Q: What does r2SCAN+rVV10 give for Cd13Sb10 (space group P-1, No. 2)?
A: The Young's modulus of elasticity is 56 GPa.